CsCu₃O₂ (P3̄m1, no. 164), temperature: 600, bands: hse06, carriers: holes, doping: 19; AMSET without the carriers' screening of phonons (r2SCAN's bands fitted to HSE06's, with spin-orbit coupling); AMSET-predicted Seebeck coefficient α at n_h = 10¹⁹ cm⁻³ and T = 600 K 507 uV/K; AMSET power factor S²σ at optimal hole doping at 600 K 4.9 μW/(cm K²); peak thermoelectric power factor (PF) for holes along the most favorable axis calculated with AMSET at 600 K 7.4 μW/(cm K²); best-to-worst-axis S²σ ratio at 600 K from AMSET, at the hole concentration that maximises the best-axis S²σ 818.0; peak p-type ZT at 600 K with an assumed lattice thermal conductivity 0.24
AgAu₅Zn₆ (Immm, no. 71); r2SCAN meta-GGA; DOS at E_F 0.21 per eV per atom
CaPd4In3 (P4/mmm); r2SCAN meta-GGA; bare Drude plasma energy 6.72 eV; smallest principal value of unscreened ħω_p 6.45 eV; lowest plasmon frequency 11.34 eV; localised surface plasmon Q factor (−ε_1/ε_2) for 633 nm light 0.30; fraction of incident sunlight absorbed by an opaque specimen 33 %; visible light transmission (VLT) through a 10 nm film 39 %
Sc₂ZrNiAg₂Al₃ (Amm2, no. 38); r2SCAN meta-GGA; imaginary part of the interband dielectric function at 3 eV 12; imaginary part of the interband dielectric function at 5 eV 8.5
orthorhombic PdSe2 (Pbca); r2SCAN+rVV10; ratio of bulk modulus to shear modulus 2.03; longitudinal speed of sound 3.36 km/s; transverse sound velocity 1.83 km/s; mean sound velocity v_m 2.04 km/s; θ_D 218 K; κ_L,min 0.50 W m⁻¹ K⁻¹
niobium trisulfide-I (P1̄, no. 2), hole transport; r2SCAN with spin–orbit coupling (remark: The undoped crystal's own electrons and holes change the coefficient by 10 μV/K or more up to 10¹⁹ per cm³ at 600 K and up to 10²⁰ at 900 K, and the second set's often at heavier doping and lower temperature too. Those values, of which some even have their sign reversed, hang on the gap, and on giving electrons and holes the same relaxation time. r2SCAN usually makes a gap too narrow. HSE06 gives these bands a gap of 1.09 eV); peak thermoelectric power factor per relaxation time at 300 K 14 ×10¹⁰ W/(m K² s); peak thermoelectric power factor per relaxation time at 600 K 21 ×10¹⁰ W/(m K² s); peak thermoelectric power factor per relaxation time at 900 K 23 ×10¹⁰ W/(m K² s)
K₂CaCeTe₄ (P2/m, no. 10); r2SCAN+rVV10; m_e*[010] 14 m₀
Mg₂ZrPt₉ (P4/mmm, no. 123); r2SCAN meta-GGA; magnitude of the Zr quadrupole coupling constant 2.13 MHz; highest nuclear quadrupole resonance frequency of zirconium 0.639 MHz